DFT results

Ca5Ga6O14 in Cmc2_1, orthorhombic, at a temperature of 300 K; r²SCAN; frequency at 50% cumulative lattice thermal conductivity for 100 nm grains 61 cm^-1; frequency at 90% cumulative lattice thermal conductivity for 100 nm grains 220 cm^-1
Li2CdSiO4 in Pnma, orthorhombic; r2SCAN + SOC; spin-splitting energy ΔE (VB) 0.00 meV; valence-band spin-splitting constant 0.00 eV Å; spin splitting Δ_CB 0.00 meV; conduction-band spin-splitting coefficient α 0.00 eV Å